DFT results

KSb(PO4)2 (space group R-3), electrons; HSE06+SOC; Seebeck coefficient at 300 K (doping 1e+18 per cm³): -486 μV/K; Seebeck coefficient at 300 K (doping 1e+19 per cm³): -291 μV/K; Seebeck coefficient at 300 K (doping 1e+20 per cm³): -121 μV/K; Seebeck coefficient at 300 K (doping 1e+21 per cm³): -25 μV/K
Ga$_{5}$InSr$_{3}$Ba$_{2}$ (space group P-6m2, hexagonal), Pb-for-Ga substitution (3-fold site), 1 out of 20; r2SCAN+SOC; density of states within about 0.4 eV of the Fermi level: 0.547 states/eV per atom
Ni$_{2}$Ti$_{2}$SiGe (space group P2$_{1}$/m, monoclinic), under 12 GPa pressure; DFT (r2SCAN) (remark: doubtful: the average over energy may be far from the value at the Fermi level itself, and can even change the other way); density of states within about 0.4 eV of the Fermi level: 0.434 states/eV per atom
ZnCu$_{2}$SiS$_{4}$ (space group Pmn2$_{1}$, orthorhombic), interstitial H; hybrid DFT (HSE06); transition level above valence band (+1/-1): 1.12 eV; transition level below conduction band (+1/-1): 1.54 eV
W$_{10}$Si$_{3}$B$_{3}$ (space group Fmm2, orthorhombic); DFT (r2SCAN); electrons per atom (filled shells, W 5d): 5.0; band centre from the Fermi level (filled shells, W 5d): -3.76 eV; electrons per atom (filled shells, Si 3p): 2.8; band centre from the Fermi level (filled shells, Si 3p): -5.24 eV; electrons per atom (filled shells, B 2p): 2.6; band centre from the Fermi level (filled shells, B 2p): -5.14 eV
AgMgF6 (space group P-31c); DFT (r2SCAN); mean Bader charge (Ag): 1.84 e; mean Bader charge (Mg): 1.80 e; mean Bader charge (F): -0.61 e
BaYAuTe3 (space group P21/m); r2SCAN+rVV10; electron density of states mass: 0.47 m_e; effective density of conduction states at 300 K: 8.2e+18 per cm³; distance to the next conduction band: 0.28 eV; hole mass: 0.52 m_e; hole density of states mass: 0.81 m_e; effective density of valence states at 300 K: 1.8e+19 per cm³
RbAu5 (space group P6/mmm), (11-21) surface, ending in Au over RbAu4; DFT (r2SCAN); work function: 4.0 eV